Simulation summary

| formula | symmetry | theory | result |
|---|---|---|---|
| CaPtZn₁₁ | C2/m, monoclinic | r²SCAN | unit cell volume 402.5 Å³; number of atoms in the cell 26 |
| K₂PtTeSe | Imm2, orthorhombic | r2SCAN+rVV10 | unit cell volume (10 atoms) 291.0 Å³ |
| VTaO₄ | P-4m2, tetragonal | r²SCAN | unit cell volume 59.90 Å³; number of atoms in the cell 6 |
| tantalum mononitride (TaN) | P6₃/mmc, hexagonal | r2SCAN+rVV10 | unit cell volume 43.00 Å³; number of formula units Z 2; volume per atom 10.75 Å³ |
| HgZrCO | P3m1, trigonal | optB88-vdW | unit cell volume 70.13 Å³; number of formula units Z 1; volume per atom 17.53 Å³ |
| YBiO | P4/nmm, tetragonal | r2SCAN+rVV10 | unit cell volume (Z = 26) 1696 Å³ |
| C₈H₉N₃ | P2₁/c, monoclinic | r2SCAN+rVV10 | unit cell volume 701.6 Å³; number of formula units Z 4; volume per atom 8.770 Å³ |
| C2A (Ca₂Al₂O₅) | Fmmm, orthorhombic | SevenNet-l3i5 (machine-learned potential) | unit cell volume 844.5 Å³; number of atoms in the cell 72 |